r²SCAN predicts that As1 Li1 Rh2 (space group Fm-3m, #225) has a unit-cell volume (Z = 4) of 203.0 Å³ and a volume per atom of 12.69 Å³.

HSE predicts that ZrCoGe (space group Cmc21) (remark: doubtful: the cell isn't fully relaxed) has a unit-cell volume (12 atoms) of 185.8 Å³ and a volume per atom of 15.49 Å³.

r²SCAN predicts that NiAuAgIn2 (space group P3m1) has a unit-cell volume of 95.20 Å³ and a number of atoms in the cell of 5.

r²SCAN gives CaSn2F11 (space group Ibam) a unit-cell volume of 906.6 Å³ and a number of formula units Z of 4.

GGA-PBEsol predicts that Cu1 F6 Sb1 (space group Fm-3m, #225) has a unit-cell volume of 519.7 Å³, a number of atoms in the cell of 32 and a volume per atom of 16.24 Å³.

r2SCAN+D3(BJ) predicts that Br2 Cl1 Sb1 (space group P1, #1) has a unit-cell volume (8 atoms) of 278.1 Å³.

HSE predicts that C2 Hf1 Nb1 Ta2 (space group P-1, #2) has a unit-cell volume of 172.6 Å³ and a number of atoms in the cell of 12.

r²SCAN predicts that Cu1 Dy3 Ge1 S7 (space group P6$_{3}$, #173) has a unit-cell volume (24 atoms) of 487.4 Å³ and a volume per atom of 20.31 Å³.

r²SCAN gives AgSnSbTe3 (space group P3m1) a unit-cell volume of 178.9 Å³ and a number of atoms in the cell of 6.

r²SCAN gives C6 In4 Zr9 (space group R-3m, #166) a unit-cell volume (hexagonal axes, Z = 3) of 966.1 Å³.

GGA-PBEsol gives Cd3N2 (space group C2/m) a unit-cell volume (Z = 6) of 449.1 Å³.

r²SCAN gives Au1 Ca1 Cd1 Ge2 (space group I-4m2, #119) a unit-cell volume (10 atoms) of 213.0 Å³.

SevenNet-0 (machine-learned potential) gives O6 Pb2 Ru1 Sn1 (space group I4/m, #87) a unit-cell volume (20 atoms) of 267.3 Å³.

r²SCAN predicts that Cu1 Pd1 Sc1 Sn1 (space group F-43m, #216) has a unit-cell volume of 270.1 Å³ and a number of formula units Z of 4.

GGA-PBEsol gives Cd1 Mg1 P4 Si2 (space group I-4, #82) a unit-cell volume of 332.9 Å³ and a number of formula units Z of 2.

r²SCAN gives Ge2Sn2STe3 (space group P4mm) a unit-cell volume of 226.2 Å³ and a number of formula units Z of 1.